Calculated properties

crystal; space group; method; remark; bulk over shear modulus; longitudinal sound speed [km/s]; transverse sound speed [km/s]; mean sound speed [km/s]; Debye temperature [K]; minimum lattice thermal conductivity [W/(m K)]
P5 Y4 Zr1; I4/mmm; r²SCAN; metallic, and in good metals electrons carry most of the heat; 1.41; 6.49; 3.92; 4.33; 461; 1.0
ZrPt2In7; I4/mmm; r²SCAN; metallic, and in good metals electrons carry most of the heat; 2.59; 3.90; 1.97; 2.21; 234; 0.55